Simulation summary

Task: estimate the r2SCAN meta-GGA result for Ir4ZnB3 (Pmmm).
Answer: K0 273 GPa